DFT results

Y5Ti3N8 (R-3m) by PBEsol+DMFT → coefficient of the T-linear term in the electronic heat capacity 13.57 mJ/(mol K²)
Co5In3 (Im-3m) by PBEsol+DMFT → coefficient of the T-linear term in the electronic heat capacity 42.336 mJ/(mol K²)
CoNi4Cu3 (P2/m), biaxially strained by -1% in the (001) plane by PBEsol+DMFT → coefficient of the T-linear term in the electronic heat capacity 102.00 mJ/(mol K²)
Ni7Cu (Fm-3m), lattice fixed to that of Ni7Ag by PBEsol+DMFT → coefficient of the T-linear term in the electronic heat capacity 168.24 mJ/(mol K²)
BaCuSO (Pmmm), +0.75% [001] uniaxial strain by PBEsol+DMFT → coefficient of the T-linear term in the electronic heat capacity 4.576 mJ/(mol K²)
CrAs2 (C2/m) by PBEsol+DMFT → coefficient of the T-linear term in the electronic heat capacity 4.638 mJ/(mol K²)
BiCuO4 (Cmmm), biaxially strained by -1% in the (001) plane by PBEsol+DMFT → coefficient of the T-linear term in the electronic heat capacity 9.210 mJ/(mol K²)
CoPd (Pmma) by PBEsol+DMFT → coefficient of the T-linear term in the electronic heat capacity 80.62 mJ/(mol K²)
V5Ru4Co (P4/mmm) by PBEsol+DMFT → coefficient of the T-linear term in the electronic heat capacity 70.73 mJ/(mol K²)
CoPd2Ni4 (R3m) by PBEsol+DMFT → coefficient of the T-linear term in the electronic heat capacity 147.63 mJ/(mol K²)
Nb3CoBi (P21/m) by PBEsol+DMFT → coefficient of the T-linear term in the electronic heat capacity 11.090 mJ/(mol K²)
Ni2Si (Fm-3m) by PBEsol+DMFT → coefficient of the T-linear term in the electronic heat capacity 6.786 mJ/(mol K²)